Simulation summary

Ni6Rh5Pt [No. 71]; DFT-r2SCAN; distance between the nearest nickel and rhodium atoms: 2.57 Å; distance between the nearest nickel and platinum atoms: 2.60 Å
Sr3YbMn2O8 [No. 38]; r2SCAN+U; distance between the nearest manganese and oxygen atoms: 1.90 Å; distance between the nearest ytterbium and oxygen atoms: 2.36 Å; distance between the nearest strontium and oxygen atoms: 2.39 Å